## β-TeO₃
PET-OMAD-S (machine-learned potential) results
S_298.15: 71.84 J/(mol K)
experiment: standard entropy = 63.48 J/(mol K) (298 K)

## La₂Rh₅SnB₂ (#127)
r2SCAN results
energy above the convex hull: 50 meV per atom
cohesive energy per atom: 5.80 eV/atom
DOS at E_F: 0.31 per eV per atom
bare Sommerfeld coefficient: 7.4 mJ/(mol K²)
volumetric mass density: 9.78 g/cc
spin-orbit-corrected formation energy per atom: -0.724 eV/atom

## K3Cu2RhF9 (P-3m1)
r2SCAN results
energy above the convex hull: 33 meV per atom
cohesive energy per atom: 3.89 eV/atom
DOS at E_F: 0.17 per eV per atom
bare Sommerfeld coefficient: 5.9 mJ/(mol K²)
volumetric mass density: 4.25 g/cc

## Mg₂NiRuGe₂ (#72)
r2SCAN results
energy above the convex hull: 8 meV per atom
cohesive energy per atom: 4.05 eV/atom
DOS at E_F: 0.38 per eV per atom
bare Sommerfeld coefficient: 5.46 mJ/(mol K²)
volumetric mass density: 5.96 g/cc

## Sr₃Ni₂Cu₂As₄ (#164)
r2SCAN results
energy above the convex hull: 57 meV per atom
cohesive energy per atom: 3.88 eV/atom
DOS at E_F: 0.37 per eV per atom
bare Sommerfeld coefficient: 9.5 mJ/(mol K²)
volumetric mass density: 5.81 g/cc

## CaC₁₈ (#189)
r2SCAN+rVV10 results
energy above the convex hull: 20 meV per atom
cohesive energy per atom: 7.44 eV/atom
DOS at E_F: 0.13 per eV per atom
bare Sommerfeld coefficient: 6.1 mJ/(mol K²)
volumetric mass density: 2.41 g/cc

## Ba₃MgSn (#14)
r2SCAN results
energy above the convex hull: 59 meV per atom
cohesive energy per atom: 2.65 eV/atom
DOS at E_F: 0.59 per eV per atom
bare Sommerfeld coefficient: 6.95 mJ/(mol K²)
volumetric mass density: 4.27 g/cc
spin-orbit-corrected formation energy per atom: -0.432 eV/atom

## NaCu₄S₄ (#164)
r2SCAN results
energy above the convex hull: 8 meV per atom
cohesive energy per atom: 3.64 eV/atom
DOS at E_F: 0.24 per eV per atom
bare Sommerfeld coefficient: 5.22 mJ/(mol K²)
volumetric mass density: 4.46 g/cc

## Gd₃Ag₃GeSi₂ (#189)
r2SCAN results
energy above the convex hull: 0.0 meV per atom
cohesive energy per atom: 4.38 eV/atom
DOS at E_F: 0.10 per eV per atom
bare Sommerfeld coefficient: 2.07 mJ/(mol K²)
volumetric mass density: 8.24 g/cc

## Sc₃Al₂N₅ (#139)
PET-OMAD-S (machine-learned potential) results
minimum optical phonon frequency ω_min at the Γ point (imaginary modes negative): 142.8 cm-1
direction-averaged CLTE at room temperature: 11.57 ppm/K
Gruneisen gamma at room temperature: 2.404
Cp (300 K): 191.2 J/(mol K)
S_298.15: 161.8 J/(mol K)

## Pt₃Zn₅Sn₂ (#194)
PET-MAD, harmonic, on a structure that the potential relaxed and DFT didn't results
ω_upper/ω_lower of the lowest phonon gap (MLIP, 1 if none): 1
zero-point vibrational energy (ZPVE) from a machine-learning interatomic potential: 23.0 meV per atom
vibrational entropy at 298 K from a machine-learning potential: 410 J/(mol K)

## MnCrO₄ (#63)
r2SCAN+U results
constant-volume heat capacity at 50 K: 16.8 J/(mol K)
constant-volume heat capacity at 100 K: 49.2 J/(mol K)
constant-volume heat capacity at 200 K: 89.4 J/(mol K)
constant-volume heat capacity at 298 K: 109.8 J/(mol K)
constant-volume heat capacity at 600 K: 135.6 J/(mol K)
constant-volume heat capacity at 1000 K: 144.0 J/(mol K)

## Si₀.₅B₀.₃K₀.₂O₁.₅₅ glass
r2SCAN+rVV10 results
remark: a learned potential made the glass
vibrational entropy at room temperature: 1.96 k_B per atom
vibrational zero-point energy: 104 meV per atom

## La3PbC (Pm-3m)
r2SCAN, quasi-harmonic to first order, at constant pressure, with the electrons' part, if any results
r2SCAN-calculated heat capacity Cp at room temperature: 122.5 J/(mol K)

## La₄Ni₃O₁₀ (#139)
r2SCAN+U results
energy above the convex hull: 12 meV per atom
DOS at E_F: 0.10 per eV per atom
bare Sommerfeld coefficient: 4.1 mJ/(mol K²)
volumetric mass density: 7.17 g/cc
experiment: La4Ni3O10 (Fmmm): density = 7.16 g/cm³ (powder, 298 K, from literature cell parameters, X-ray density)

## NiPd₂B (#51)
r2SCAN results
energy above the convex hull: 98 meV per atom
cohesive energy per atom: 4.92 eV/atom
DOS at E_F: 0.44 per eV per atom
bare Sommerfeld coefficient: 4.16 mJ/(mol K²)
volumetric mass density: 10.14 g/cc

## LaYS₃ (#62)
r2SCAN results
constant-volume heat capacity at 50 K: 29.5 J/(mol K)
constant-volume heat capacity at 100 K: 72.5 J/(mol K)
constant-volume heat capacity at 200 K: 106.5 J/(mol K)
constant-volume heat capacity at 298 K: 116.0 J/(mol K)
constant-volume heat capacity at 600 K: 122.5 J/(mol K)
constant-volume heat capacity at 1000 K: 124.0 J/(mol K)

## Ca₃Pd₂Si₄ (#12)
r2SCAN results
energy above the convex hull: 97 meV per atom
cohesive energy per atom: 4.35 eV/atom
DOS at E_F: 0.48 per eV per atom
bare Sommerfeld coefficient: 10.08 mJ/(mol K²)
volumetric mass density: 4.15 g/cc

## CrCo₅ (#12), (100) slab, 11.0 Å film
PBEsol+DMFT results
electronic specific heat coefficient C_el/T: 51.852 mJ/(mol K²)

## WRu₅ (#189)
PBEsol+DMFT results
electronic specific heat coefficient C_el/T: 11.964 mJ/(mol K²)

## VCrB (#63)
r2SCAN results
energy above the convex hull: 81 meV per atom
cohesive energy per atom: 5.31 eV/atom
DOS at E_F: 0.16 per eV per atom
bare Sommerfeld coefficient: 1.14 mJ/(mol K²)
volumetric mass density: 6.17 g/cc

## YMg₄Pd (#51)
r2SCAN results
energy above the convex hull: 19 meV per atom
cohesive energy per atom: 2.86 eV/atom
DOS at E_F: 0.52 per eV per atom
bare Sommerfeld coefficient: 7.32 mJ/(mol K²)
volumetric mass density: 3.61 g/cc

## KLi₂As (#59)
r2SCAN results
constant-volume heat capacity at 50 K: 28.0 J/(mol K)
constant-volume heat capacity at 100 K: 52.8 J/(mol K)
constant-volume heat capacity at 200 K: 78.8 J/(mol K)
constant-volume heat capacity at 298 K: 88.8 J/(mol K)
constant-volume heat capacity at 600 K: 96.8 J/(mol K)
constant-volume heat capacity at 1000 K: 98.8 J/(mol K)

## AgAsSe (#4)
r2SCAN results
energy above the convex hull: 84 meV per atom
cohesive energy per atom: 2.79 eV/atom
DOS at E_F: 0.017 per eV per atom
bare Sommerfeld coefficient: 0.12 mJ/(mol K²)
volumetric mass density: 6.06 g/cc